Computed values

Q: What does r2SCAN give for Ti5Zn (P-62m)?
A: The PDOS(E$_F$) of titanium 3d orbitals per eV per atom of Ti is 0.50 and the PDOS(E$_F$) of zinc 3d orbitals per eV per atom of Zn is 0.011.

Q: What does r2SCAN+rVV10 give for Ge$_2$SeS (Pmc2$_1$)?
A: The rms displacement of Ge along the a axis at 298 K is 0.109 angstrom, the rms displacement of Ge along the b axis at 298 K is 0.129 angstrom, the rms thermal displacement of Ge atoms parallel to c at 298 K is 0.123 angstrom, the rms displacement of Se along the a axis at 298 K is 0.098 angstrom, the rms displacement of Se along the b axis at 298 K is 0.121 angstrom and the rms thermal displacement of Se atoms parallel to c at 298 K is 0.116 angstrom.

Task: estimate the r2SCAN+rVV10 result for C$_{10}$H$_{14}$Cd$_2$Cl$_4$CuN$_4$O$_8$ (P-1).
Answer: net magnetic moment μ 0.0 μ_B/atom

Q: What does r2SCAN+rVV10 give for an OF(10-1) slab (C2/c)?
A: The surface IP is 9.5 eV.

Q: What does r2SCAN+rVV10 give for Tl$_2$NdTbS$_4$ (P2/m)?
A: The electron mass parallel to the a-axis is 0.52 m₀, the electron effective mass along the b axis is 0.88 m₀ and the electron effective mass perpendicular to the ab plane is 6.0 m₀.

Q: What does r2SCAN+rVV10 with HSE06 band edges give for Bi on Pb's site in β-PbO (Pbcm) (in the growth that favours it most) (remark: further charges may be stable)?
A: The midgap formation energy is -0.43 eV.

Q: What does MACE-MPA-0 (machine-learned potential) give for Co$_2$Cu$_5$ (R-3m)?
A: The Voigt–Reuss–Hill shear modulus is 56.82 GPa, the E$_{Hill}$ is 150.5 GPa, the elastic constant C$_{11}$ is 247.2 GPa, the elastic constant C$_{12}$ is 105.7 GPa, the elastic constant C$_{13}$ is 78.88 GPa and the elastic constant C$_{33}$ is 262.3 GPa.

Task: estimate the HSE06 result for Hf3Fe4Ga (R-3m).
Answer: E$_{form}$ 0.2 eV atom⁻¹

Q: What does r2SCAN+U give for CaMg$_{14}$MnO$_{16}$ (P4/mmm)?
A: The energy above the ground-state hull is 43 meV/atom and the density ρ is 3.68 g/cm3.

Task: estimate the PBEsol result for BeZnTe2 (Pmn21) (+1.2% uniaxial strain along [001]).
Answer: softest optical mode frequency at q = 0 (negative if unstable) 51.63 1/cm, average high-frequency dielectric constant 8.269 and n$_{avg}$ (long-wavelength limit, mean over directions) 2.876

Task: estimate the LDA result for TiCoGe (Pnma).
Answer: density of states within about 0.4 eV of the Fermi energy 0.771 states/eV per atom

Task: estimate the r2SCAN result for Ca$_4$Ir$_6$O$_{19}$ (I23).
Answer: elastic constant C$_{11}$ 183 GPa, elastic constant C$_{12}$ 48.3 GPa and elastic constant C$_{44}$ 21.7 GPa

Q: What does r2SCAN shifted to the HSE06 gap give for CsKH4 (P1)?
A: The long-wavelength refractive index is 1.61, the electronic contribution to the dielectric constant is 2.59, the refractive index at a wavelength of 589 nm is 1.66, the Δn (long-wavelength limit) is 0.059, the Δn at 589 nm is 0.067 and the reciprocal dispersive power is 16.

Q: What does r2SCAN+rVV10 with HSE06 band edges give for Cd$_\text{Hg}$ in HgCd$_2$Se$_3$ (Cc) (optimal growth conditions for forming the defect)?
A: The formation energy (charge 0, Fermi level at VBM) is -0.06 eV.

Q: What does r2SCAN+U give for Li$_3$MnNb$_3$O$_7$ (P3m1)?
A: The volume per atom is 10 Å^3/atom.

Q: What does r2SCAN give for Ta5Ga3 (I4/mcm)?
A: The mean Bader effective charge Q$_B$ of Ta is 0.60 e and the mean Bader effective charge Q$_B$ of Ga is -1.00 e.